Simulation summary

At the VASP (PBEsol with hybrid band edges) level, BP, doped with 10^20.35 cm⁻³ Be, grown at 1100 °C with anion share 0.8 (remark: in holes, at the solubility limit) shows a log10 of the maximum achievable doping in cm⁻³ of 18.26.
According to r2SCAN, K2Mg2BiSb2 (P4/nmm) has a ratio of the second-largest to the largest principal plasma energy of 1.